{"formula": "Y2CBr2", "sg": "R-3m", "case": "+2.4% shear strain between [11-20] and [0001]", "xc": "r2SCAN+D3(BJ)", "lowest zone-center optical phonon frequency (negative if imaginary) [cm^-1]": 78.26}
{"formula": "CdZn3W4O16", "sg": "P2", "case": "-1% biaxial strain in the (100) plane", "xc": "DFT (PBEsol)", "lowest zone-center optical phonon frequency (negative if imaginary) [cm^-1]": 69.96, "mean electronic dielectric constant ε∞": 5.359, "long-wavelength index of refraction (isotropic average)": 2.315}
{"formula": "Ga2InBAs3P", "sg": "Cm", "xc": "DFT (r2SCAN)", "lowest zone-center optical phonon frequency (negative if imaginary) [cm^-1]": 53.75}
{"formula": "PdTeO3", "sg": "P2_1/m", "case": "+1% biaxial strain in the (001) plane", "xc": "rVV10", "lowest zone-center optical phonon frequency (negative if imaginary) [cm^-1]": 86.49}